Computed values

DFT-LDA run on Fe2Li5Mn3N5 [Pmn21] finished: crystallographic density D_x = 4.69 g/cm³, decomposition energy (negative if stable) = 6 meV per atom, DOS(E_F) = 0.43 per eV per atom
DFT (r2SCAN) run on Al4C2Si [R-3m] finished: crystallographic density D_x = 2.87 g/cm³, decomposition energy (negative if stable) = 94 meV per atom, cohesion energy = 4.96 eV atom⁻¹, DOS(E_F) = 0.19 per eV per atom
DFT (PBEsol) run on AlCo10Mo [R-3] finished: crystallographic density D_x = 9.120 g/cm³, average distance from each atom to its closest neighbor = 2.455 Å, unit-cell parameter a = 4.309 Å, lattice constant c = 24.20 Å, ⟨d⟩ from the Al site to its 12 NNs = 2.482 Å
r2SCAN+rVV10 run on AsSY2 [R-3m] finished: crystallographic density D_x = 5.21 g/cm³, decomposition energy (negative if stable) = 2 meV per atom, cohesion energy = 5.81 eV atom⁻¹, DOS(E_F) = 0.30 per eV per atom
DFT (r2SCAN) run on BiLa2SbY2 [Imma] finished: crystallographic density D_x = 6.780 g/cm³, average distance from each atom to its closest neighbor = 3.318 Å, unit-cell parameter a = 6.572 Å, length of lattice vector b = 6.573 Å, lattice constant c = 17.83 Å, mean Bi–neighbor distance (9 nearest neighbors) = 3.360 Å
DFT (r2SCAN) run on B6Fe2Y [Immm] finished: crystallographic density D_x = 5.50 g/cm³, decomposition energy (negative if stable) = 34 meV per atom, cohesion energy = 6.07 eV atom⁻¹, DOS(E_F) = 0.23 per eV per atom
r2SCAN+rVV10 run on CO4Ti [Imma] finished: crystallographic density D_x = 2.91 g/cm³, decomposition energy (negative if stable) = 53 meV per atom, cohesion energy = 6.33 eV atom⁻¹
DFT (r2SCAN) run on a-W0.65Si0.35 (remark: a learned potential made the glass) finished: mass density ρ_m = 14.3 g/cm³
r2SCAN+rVV10 run on AlF6GaRb2 [Fm-3m] finished: crystallographic density D_x = 4.03 g/cm³, decomposition energy (negative if stable) = 106 meV per atom, cohesion energy = 4.53 eV atom⁻¹
r2SCAN+rVV10 run on non-crystalline Se0.37As0.35Ge0.23Ag0.05 (remark: a learned potential made the glass) finished: mass density ρ_m = 4.90 g/cm³
DFT (r2SCAN) run on Ca3Ni4Sn4 [I-43m] finished: crystallographic density D_x = 5.99 g/cm³, decomposition energy (negative if stable) = 16 meV per atom, cohesion energy = 3.90 eV atom⁻¹, DOS(E_F) = 0.61 per eV per atom
DFT (r2SCAN) run on Ba2Pt4SnSb3 [P-4m2] finished: crystallographic density D_x = 10.5 g/cm³